Computed values

Crystal	Space group	Case	Functional	Remark	Result	lab value
GdNi2Ga	Pnma	-	r²SCAN	the magnetic order is undecided	maximum magnetic moment on an individual atom 7.06 μB; magnetic polarization J 1.30 T; Fermi-level spin polarization magnitude 6 %; E(lowest non-FM order) − E(FM) 3 meV per magnetic atom	-
BiHg4S2Cl5	P21	-	r2SCAN+rVV10	-	B/G 2.70; speed of longitudinal sound waves 2.42 km s⁻¹; transverse speed of sound 1.21 km s⁻¹; average speed of sound 1.35 km s⁻¹; Debye temperature θD 133 K; κph,min 0.29 W/(m K)	-
YMg2Au4Zn	R-3m	-	r²SCAN	-	ε2 at 0.5 eV excluding the intraband (Drude) term 79; ε2 at 0.75 eV excluding the intraband (Drude) term 44; ε2 at 1 eV excluding the intraband (Drude) term 36; ε2 at 1.25 eV excluding the intraband (Drude) term 36; ε2 at 1.5 eV excluding the intraband (Drude) term 28; ε2 at 2 eV excluding the intraband (Drude) term 16	-
Mg2HgSe3	Cmc21	-	r2SCAN+rVV10	-	hydrogenic donor binding energy 31.6 meV; aB* of a hydrogen-like donor 23.6 angstrom; static permittivity εs in the screened Coulomb potential of a point charge 9.7	-
HfZr4Co5	P4/mmm	-	r²SCAN	metallic, and in good metals electrons carry most of the heat	B/G 1.93; speed of longitudinal sound waves 5.21 km s⁻¹; transverse speed of sound 2.89 km s⁻¹; average speed of sound 3.21 km s⁻¹; Debye temperature θD 377 K; κph,min 0.95 W/(m K)	-
Ni2Sc2O7	Fd-3m	-	r2SCAN+U	-	Vzz at the Ni nucleus 1.02 ×10²¹ V/m²; EFG asymmetry parameter η at the Ni site 0.00; magnitude of the Ni quadrupole coupling constant 4.00 MHz; highest ν_NQR(Ni) 2.00 MHz; Vzz at the Sc nucleus -4.78 ×10²¹ V/m²; EFG asymmetry parameter η at the Sc site 0.00	-
MgGa2VO6	P1	-	r2SCAN+U	-	volume 9.8 Å³/atom	-
AuS	C2/m	-	r2SCAN+rVV10 shifted to the HSE06 gap	-	long-wavelength refractive index 3.22; ε_inf 10.3; refractive index at a wavelength of 589 nm 4.28; long-wavelength birefringence 0.986; birefringence Δn at 589 nm 2.230; direct absorption onset at α = 1 μm⁻¹ 1.93 eV	-
NbPt7	Fm-3m	-	MACE-MPA-0 (machine-learned potential)	-	volume 15.9 Å³/atom	-
SrCa2Ga4	Immm	+1.2% biaxial strain in the (001) plane	r²SCAN	-	lowest ω_opt(Γ) (< 0 if imaginary) 69.11 cm-1	-
Bi7Si8BO28	C2	-	r2SCANh	-	formation energy per atom -2.24 eV/atom	-
WRu3Si4	R3	-	HISS	-	lowest ω_opt(Γ) (< 0 if imaginary) 135.7 cm-1	-
HfMnCuRh	F-43m	-	r²SCAN	-	magnetic moment 1.12 μB per atom	-
Ta2NbGa	P4/mmm	-	r²SCAN	-	ħω_p (intraband, unscreened) 4.19 eV; minimum unscreened ħω_p over polarizations 3.82 eV; first (lowest) plasmon energy 20.91 eV; absorptance averaged over the solar spectrum in the opaque limit 40 %; luminous transmittance T_lum for a 10 nm thin film 16 %; width of the hyperbolic frequency range 0.00 eV	-
CsNaBi	P-1	-	r2SCAN+rVV10	-	calculated bandgap energy 0.28 eV	-
BaCuO2(O2)	P-1	at 300 K	r²SCAN	-	phonon frequency below which 50% of the heat is carried 38 cm-1; phonon frequency below which 90% of the heat is carried 101 cm-1	-
Sc2V4O9	P2/c	-	r2SCAN+U shifted to the HSE06 gap	-	long-wavelength refractive index 2.25; ε_inf 5.05; refractive index at a wavelength of 589 nm 2.41; long-wavelength birefringence 0.061; birefringence Δn at 589 nm 0.128; direct absorption onset at α = 1 μm⁻¹ 2.41 eV	-
TiHf5C5N	P2/m	neutral interstitial H, 24-atom cell	GGA-PBEsol	-	electronic density of states near the Fermi level (within about 0.4 eV) 0.181 states/eV per atom	-
Ta3MoV2C6	P4mm	-	r2SCAN+SOC	-	electronic density of states near the Fermi level (within about 0.4 eV) 0.467 states/eV per atom	-
Pnma BaCO3(101) on R-3 CaPdF6(01-12)	-	-	r2SCAN+rVV10 with HSE06 band edges	-	valence band offset of the film with respect to the substrate 2.25 eV; conduction band offset of the film with respect to the substrate 4.08 eV	-
LaScGa6	P4/mmm	substitutional Zn impurity at the Ga site (next to 8 Ga, 2 La and 2 Sc), 1 in 24	GGA-PBEsol	-	electronic density of states near the Fermi level (within about 0.4 eV) 0.448 states/eV per atom	-
Sn2SiSe4	Cm	-	HSE06	-	calculated bandgap energy 0.80 eV	-
C15 Be2Cu	-	-	HSE06	-	volume 9.0 Å³/atom	-
Ba3Ag2Au3	Cmcm	-	r²SCAN	-	electronic density of states N(EF) with SO coupling 0.41 per eV per atom	-
Mn5P	Cmmm	-	r²SCAN	-	formation energy per atom -0.15 eV/atom	-
BaPd3Ag2	P6/mmm	-	r²SCAN	-	bulk elastic modulus 92 GPa	-
ScNi2Cu4	I4/mmm	-	r²SCAN	-	width of the hyperbolic frequency range 0.00 eV; average imaginary part of the interband relative permittivity (800–2500 nm) 55	-
ScHOSe	P21/m	-	EV93	-	hole effective mass (harmonic mean over directions) 0.707 m0	-
higher manganese silicide Mn4Si7	-	-	r2SCAN+rVV10	-	formation energy per atom -0.28 eV/atom	formation enthalpy -308.5 kJ/mol (298 K)
MgCdZn3Te5	R3m	-	GGA-PBEsol	-	bulk elastic modulus 45 GPa	-
Ca3AlN3	P21/c	-	r²SCAN	-	average electron effective mass 0.45 m0	-
Nb3B2	P4/mbm	-	GGA-PBEsol	-	volume 12.4 Å³/atom	-